First-principles data

Calculations on ZrHf3O8 (space group P1, No. 1) with at 1064 nm, r2SCAN carried to HSE06's gap by Miller's rule yield a d_max at 1064 nm for E(2ω) ∥ E(ω) of 5.85 pm/V, a powder d_eff (λ = 1064 nm) of 3.23 pm/V and a phase-matched figure of merit d_eff²/n³ at 1064 nm of 0.67 pm²/V².